Computed values

## Ba2Sn [Pnma]
PBE results
calculated density: 4.88 g cm⁻³
decomposition energy (negative if stable): -58 meV/atom
cohesive energy (E_coh): 2.94 eV atom⁻¹
total DOS at the Fermi energy: 0.01 per eV per atom

## LiCuPtI6 [C2]
r²SCAN+rVV10 results
calculated density: 6.17 g cm⁻³
decomposition energy (negative if stable): 31 meV/atom
cohesive energy (E_coh): 2.72 eV atom⁻¹

## MnB2O4 [I-4], double counting: following, kelvin: 600
PBEsol+DMFT at 600 K results
spectral weight on magnetic ions normalised to the total at the poorer edge of the DMFT energy gap, assigned 0 if there is no gap or a broad band sets it: 58 %
average long-lived magnetic moment of the Mn atoms from DMFT: 4.9 μ_B

## Ge3Si [I-42d]
r2SCAN results
frequency of the most intense Raman mode above 50 cm⁻¹: 399 cm^-1
dS/dΩ of the strongest Raman line with ω > 50 cm⁻¹: 8217.9 10⁻⁹ per cm and steradian
Raman efficiency summed over all non-longitudinal modes above 50 cm⁻¹: 28165.8 10⁻⁹ per cm and steradian
contribution of the strongest Raman mode to the total peak area above 50 cm⁻¹ (without longitudinal optical modes): 29 %
ω_max(Γ) without LO-TO splitting: 399 cm^-1

## NiFeVO5 [C2/c]
r2SCAN results
net magnetic moment μ: 0.00 μB/atom

## half-Heusler titanium nickel stannide [F-43m], under 7.5 GPa
MS2 results
electron effective mass m*: 0.66 m_0
observed: TiNiSn (half-Heusler, F-43m): electron mass = 1.9 m_e (polycrystal, 1.3e+19 carriers per cm³, 298 K, density-of-states, derived from Seebeck coefficient and carrier density, minor Ti6Sn5 and Sn phases, Seebeck and Hall)

## NaZn3GaO5 [P1]
an optimally tuned hybrid (PBE-based) results
tuned SR EXX fraction: 28.0 %
Wannier function spread (tuning orbital): 0.94 Å²

## Ir3TeBr7 [P3m1]
r²SCAN+rVV10 results
formation enthalpy: -0.35 eV atom⁻¹